r²SCAN, Reuss's bound at 300 K run on V8O [P4_2/mnm, no. 136] finished: r2SCAN Reuss-averaged bulk modulus at 300 K = 204.0 GPa
r²SCAN, Reuss's bound at 300 K run on BeCd3Se4 [I-42m, no. 121] finished: r2SCAN Reuss-averaged bulk modulus at 300 K = 55.8 GPa